HSE06 run on LiReCl6 (lithium rhenium chloride) (C2/m, #12) (remark: other calculations of this phase find no net moment) finished: net magnetisation = 2.0 μB per formula unit
r2SCAN run on EuNiAl4 intermetallic (Cmcm, #63) finished: net moment = 0.00 μB/formula unit
HSE06 run on HfGe2O6 (C2/c, #15) finished: magnetic moment = 0.00 μB/formula unit
r²SCAN+rVV10 run on SrInAlO4 (P212121) finished: total magnetic moment = 0.00 μB per formula unit
r2SCAN run on TiVMo2O6 (R3) finished: total spin moment = 0.00 μB per formula unit
r2SCAN run on Ca2MgF6 (calcium magnesium fluoride) (P312, #149) finished: magnetic moment = 0.00 μB per formula unit
r²SCAN+rVV10 run on Ag2BeSnS4 (I-4) finished: total spin moment = 0.00 μB per formula unit
BLYP run on CsCl-type NiMn finished: net magnetisation = 4.32 μB per formula unit
HSEsol run on Sr2CaAlO4F (P4/mbm, #127) finished: magnetic moment per formula unit = 0.00 μB
B3LYP run on Zn15BeGa8O16N8 (P1, #1) finished: total magnetic moment = 0.00 μB/formula unit
r2SCAN run on Sr4Ta2O9 (strontium tantalum oxide) (P2_1/c, #14) finished: total spin moment = 0.00 μB/formula unit
r²SCAN+D4 run on Y4CI5 (C2/m, #12) finished: magnetic moment = 0.00 μB/formula unit
r2SCAN run on strontium lanthanum gallate (Cmcm, #63) finished: magnetic moment = 0.00 μB per formula unit
r2SCAN run on Sc2Mg7 intermetallic (R3m, #160) finished: net magnetic moment per f.u. = 0.00 Bohr magnetons
r2SCAN run on Ni4Cu intermetallic (I4/m, #87) finished: net magnetic moment per f.u. = 2.61 Bohr magnetons
r2SCAN run on Ti3VCr2N2 (titanium vanadium chromium nitride) (P-3m1, #164) (remark: doubtful; another spin order may be lower) finished: net moment per formula unit = 4.89 μB
PBEsol run on Ni3RuSb3 (nickel ruthenium antimonide) (P2_1, #4) finished: net magnetic moment per f.u. = 0.00 Bohr magnetons
r²SCAN+U run on schafarzikite-type CoAs2O4 finished: net magnetic moment = 0.00 μB/formula unit
r2SCAN run on Mn2RhAu6 intermetallic (C2/m, #12) finished: total magnetic moment per formula unit = 0.00 μB
r2SCAN run on MnFe2Ge (manganese iron germanide) (R-3m, #166) (remark: another spin order may be lower) finished: total spin moment = 3.30 μB per formula unit
r2SCAN run on La2Fe3AuSi4 (lanthanum iron gold silicide) (P-4m2, #115) (remark: not the ground state) finished: magnetic moment = 8.01 μB/formula unit
r²SCAN+U run on elpasolite (NH4)2NaCrF6 finished: net magnetic moment = 3.00 μB/formula unit
LDA run on Mn2GeCl6 (C2/m, #12) (remark: other calculations of this phase find no net moment) finished: total magnetic moment per formula unit = 10.00 μB
r2SCAN run on Sr2CaTaO6 (strontium calcium tantalum oxide) (C2/m, #12) finished: net magnetisation = 1.0 μB per formula unit
PBE0 run on trimanganese tellurate (R-3, #148) (remark: not the ground state) finished: total magnetic moment = 15.0 μB per formula unit
r2SCAN run on AgVAsO6 (C2/c, #15) finished: total spin moment = 0.00 μB/formula unit
r2SCAN run on Ti3Ta2Ge3 (P63/mcm) finished: total magnetic moment = 0.00 μB per formula unit
PBEsol run on Pt4Ni intermetallic (I4/m, #87) finished: total spin moment = 1.05 μB per formula unit
r2SCAN run on CoAu2In intermetallic (Pmmm, #47) (remark: doubtful: it relaxed to a cell whose proportions differ from the given one's by over 8%) finished: total magnetic moment = 0.00 μB/formula unit
rVV10 run on perovskite strontium ferrate(IV) finished: net magnetic moment = 3.46 μB/formula unit
PBE run on Eu2ZnGe2OS6 (P-42_1m, #113) (remark: in its own antiferromagnetic order) finished: magnetic moment = 0.00 μB/formula unit
r2SCAN run on HoTaN2 (holmium tantalum nitride) (Pnma, #62) (remark: 4f moments left out) finished: total spin moment per formula unit = 0.00 μB